First-principles data

| Compound | Space group | System | Functional | Remark | Result |
|---|---|---|---|---|---|
| InGa2P2As | I-4m2 | - | GFN1-xTB (tight binding) | - | elastic constant C44 42.36 GPa; Poisson's ratio (Hill average) 0.296; Vickers hardness (empirical estimate) 4.965 GPa; longitudinal speed of sound in a polycrystal 4.979 km/s; transverse speed of sound in a polycrystal 2.680 km/s; elastic Debye temperature 310.4 K |
| BaGaON | Pca21 | - | DFT (r2SCAN) | - | electronic permittivity 4.68; ionic permittivity 21.1; refractive index 2.16; birefringence 0.067; reflectance below the gap 0.135; electronic polarisability 8.51 Å³ per formula unit |
| Sc2TiRh5B2 | P4/mbm | - | DFT (r2SCAN) | - | permittivity at 633 nm (ε1) 8.0; permittivity at 633 nm (ε2) 17 |
| 2H-WSe2 | - | Mg substituting for W | DD-RSH-CAM | further charges may be stable | zero phonon line (electron capture at charge 0) 1.17 eV; relaxation energy (electron capture at charge 0) 0.06 eV; emission peak if radiative (electron capture at charge 0) 1.11 eV; emission width at 300 K (electron capture at charge 0) 0.13 eV |
| MnPt5 | Cmmm | - | DFT (r2SCAN) | - | unscreened plasma energy of free electrons 5.43 eV; least unscreened plasma energy over polarisations 4.63 eV; plasmonic quality −ε1/ε2 at 633 nm 0.43; sunlight absorbed by an opaque piece 29 %; daylight through a 10 nm film 17 %; width of hyperbolic range 0.00 eV |
| VRh2 | Pnma | - | DFT (r2SCAN) | - | net magnetic moment 0.00 μB/atom |
| Y2PdAl | P4/mmm | - | DFT (r2SCAN) | - | interband ε2 (0.5 eV) 58; interband ε2 (0.75 eV) 20; interband ε2 (1 eV) 18; interband ε2 (1.25 eV) 16; interband ε2 (1.5 eV) 14; interband ε2 (2 eV) 14 |
| La3Rh2AgIn3 | P-62m | - | DFT (r2SCAN) | - | states at the Fermi level per eV per atom of its element (La 5d) 0.74; states at the Fermi level per eV per atom of its element (La 4f) 0.11; states at the Fermi level per eV per atom of its element (Rh 4d) 0.39; states at the Fermi level per eV per atom of its element (Ag 4d) 0.063; states at the Fermi level per eV per atom of its element (In 5s) 0.037; states at the Fermi level per eV per atom of its element (In 5p) 0.67 |
| FeSi-type PtAl | - | - | WC | - | density of states within about 0.2 eV of the Fermi level 0.216 states/eV per atom |
| CoRhGaAl | F-43m | - | DFT (r2SCAN) | - | interband ε2 (0.5 eV) 21; interband ε2 (0.75 eV) 14; interband ε2 (1 eV) 17; interband ε2 (1.25 eV) 19; interband ε2 (1.5 eV) 22; interband ε2 (2 eV) 17 |
| PbMgS2 | P3m1 | at 4 GPa | GLLB-SC | - | calculated smallest direct gap 2.486 eV |
| C6H6N4O8 | P-1 | - | r2SCAN+rVV10 | - | mean electron effective mass 16.00 m_e |
| Sr3Ti2O7(001)/AlP(100) | - | - | r2SCAN+rVV10 with HSE06 band edges | - | valence offset (film less substrate) -2.37 eV; conduction offset (film less substrate) -1.18 eV |
| Sc6SbAs2S3 | C2/m | - | DFT (r2SCAN) | - | colour CIELAB (L*) 63; colour CIELAB (a*) 1; colour CIELAB (b*) -4; colour CIELAB (C*) 4 |
| NbRuSb(100) deposited on SrS(100) | - | - | r2SCAN+rVV10 | - | work of separation 1.36 J/m²; shortest distance across 2.62 Å; interface dipole 1.90 eV |
| Cs2PuO2Cl4 | C2/m | - | r2SCAN+rVV10 | - | highest phonon frequency 957 cm-1; highest longitudinal phonon frequency at gamma 957 cm-1; mean phonon frequency 185 cm-1; Debye temperature of the mean phonon frequency 355 K; widest phonon gap 518 cm-1; zero point energy 34.4 meV/atom |